Computed values

a L12 Ni3Ge(311) slab (6.4 Å film) was studied in WC, where its work function equals 4.47 eV.
Within r²SCAN, a Fe2P-type Mn2P(11-21) slab (terminated by 2 P, with 2 Mn beneath) is found to have a work function of 4.40 eV.
a rhombohedral boron subnitride B13N2(21-31) slab (terminated by 2 B, with 2 B and B beneath) was studied in r²SCAN, where its work function equals 4.64 eV.
a Hf2CdN(10-10) slab [P63/mmc] was studied in r²SCAN, where its work function equals 3.96 eV.
a Hf2OsRh(110) slab [Fm-3m] was studied in r²SCAN, where its work function equals 4.33 eV.
The (100) surface of MgAu5Ga [P4/mmm] (ending in MgAu2 over Au3Ga) was studied in r²SCAN, where its work function equals 4.50 eV.
Within r²SCAN, a Ca13Rh2(132) slab [P-1] (terminated by 3 Ca (out of Ca13Rh2), with Ca10Rh2 (out of Ca13Rh2) and Ca13Rh2 beneath) is found to have a work function of 2.63 eV.
an alpha-ThSi2-type LaGe2(103) slab was studied in r²SCAN, where its work function equals 4.02 eV.
The (110) surface of YPtGa4 [Cmcm] (12.2 Å film) was studied in GAM, where its work function equals 3.64 eV.
an Y14ScIn(100) slab [P4/mmm] (terminated by Y2.5In0.5 (out of Y3In), with 4 Y beneath) was studied in r²SCAN, where its work function equals 3.07 eV.
Within HSE06, the (11-20) surface of Hf4GaGeC2 [P-6m2] (6.5 Å film) is found to have a work function of 3.29 eV.
a Zr3Ru(103) slab [P4/mmm] was studied in r²SCAN, where its work function equals 3.80 eV.
Within r²SCAN, the (100) surface of Ti2V2GeSi [P4mm] (ending in TiVSi over TiVGe) is found to have a work function of 4.08 eV.
Within r²SCAN, a La4Pd3Si(001) slab [Pmm2] (La-terminated, with Pd, Pd, La and La beneath) is found to have a work function of 2.56 eV.
The (10-11) surface of Ca2Pd3Al [R-3m] (ending in Pd over Ca) was studied in r²SCAN, where its work function equals 3.19 eV.
Within r²SCAN, a Co3Ni2BeGe3(10-12) slab [P63/mcm] is found to have a work function of 4.64 eV.
Within r²SCAN, a Ba3MoN3(10-11) slab [P63/m] is found to have a work function of 2.11 eV.
Within r²SCAN, a RbMg4Mn6O15(310) slab [Im-3m] (terminated by Mn (out of Mn2O2), with 2 O, O, RbMg2O, O, 2 O, Mn2O2 and O beneath) is found to have a work function of 4.34 eV.
Within HSE12, a NbPtSi(001) slab [Pnma] (3.7 Å film) is found to have a work function of 4.29 eV.
Within r²SCAN, the (110) surface of LaRuBN [P4/nmm] (ending in half a plane of Ru over LaBN) is found to have a work function of 2.83 eV.
an ordered Hf2Cd0.5Zn0.5(010) slab [Cmmm] was studied in r²SCAN, where its work function equals 4.07 eV.
a ZnVN2(100) slab [Pna21] was studied in r²SCAN, where its work function equals 4.12 eV.
a Fe7Sn8(100) slab [P2/m] (Fe-terminated, with Sn beneath) was studied in r²SCAN, where its work function equals 4.16 eV.
a Pd5Zn2As(100) slab [Pbam] was studied in r²SCAN, where its work function equals 4.54 eV.
a Mn3Fe(112) slab [Immm] was studied in r²SCAN, where its work function equals 4.62 eV.
an YNi2(11-22) slab [P6/mmm] was studied in r²SCAN, where its work function equals 3.69 eV.
Within r²SCAN, a La4B2N5(310) slab [C2/m] is found to have a work function of 1.59 eV.
Within r²SCAN, a CuAl(20-1) slab [C2/m] (Al-terminated, with Cu beneath) is found to have a work function of 4.07 eV.
The (211) surface of Y3Ni6Ga2 [Im-3m] (ending in Y over Ni (out of 3 Ni), Ni6Ga (out of Ni6Ga2) and 2 Y) was studied in r²SCAN, where its work function equals 3.30 eV.
Within r²SCAN, an YBC5(100) slab [Amm2] is found to have a work function of 3.36 eV.
Within vdW-DF3-opt2, the (110) surface of W2Mo13 [P-1] (8.4 Å film) (remark: doubtful: a label or description may not fit the structure that was computed) is found to have a work function of 4.03 eV.
a HfBe2(10-11) slab [P6/mmm] was studied in PBEsol, where its work function equals 3.95 eV.